Compound	Space group	Functional	Result
BeF2	P3121	DFT (PBE)	unit-cell volume 272.5 Å³; number of atoms in the cell 18; volume per atom 15.14 Å³
LiNbO3	Cmcm, #63	PET-OMAD-S (machine-learned potential)	unit-cell volume (20 atoms) 276.0 Å³
AlCu7	I4/mmm, #139	PET-OMAD-S (machine-learned potential)	unit-cell volume 186.5 Å³; number of atoms in the cell 16
LaSe4Y3	Pm-3m, #221	DFT-LDA	unit-cell volume 189.6 Å³; number of formula units Z 1
Ba2PdP2	Immm	r2SCAN meta-GGA	unit-cell volume (10 atoms) 257.6 Å³
Pt5Se4	P21/c, #14	MS2	unit-cell volume 329.9 Å³; number of formula units Z 2
Cu5Mg	R32, #155	SOGGA	unit-cell volume (hexagonal axes, 18 atoms) 219.2 Å³
Li3NbS3Te	R3m, #160	DFT (PBEsol)	unit-cell volume (hexagonal axes, Z = 3) 685.9 Å³